Computed values

| Formula | Space group | Functional | r2SCAN isobaric heat capacity at 300 K [J/(mol K)] | experiment |
|---|---|---|---|---|
| cubic AlMn$_{3}$C | Pm$\bar{3}$m | r2SCAN, quasi-harmonic to first order, at constant pressure, with the electrons' part, if any | 106.5 | heat capacity = 124.4 J/(mol K) (305.15 K) |
| rhombohedral BeMg$_{3}$Si$_{2}$O$_{8}$ | R3 | r2SCAN, quasi-harmonic to first order, at constant pressure, with the electrons' part, if any | 223 | - |